First-principles data

LiScAuIn (space group F-43m)
functional: MS2
unit cell volume (16 atoms): 284.0 Å³

CsAg2AuTe2 (cesium silver gold telluride) (space group No. 15)
functional: r2SCAN
unit cell volume: 784.6 Å³
number of formula units Z: 4

Ca-Zn-In compound Ca3ZnIn12 (space group No. 123)
functional: r2SCAN
unit cell volume: 403.2 Å³
number of formula units Z: 1

LiHf3O6 (space group Cm)
functional: r2SCAN
unit cell volume (Z = 2): 242.0 Å³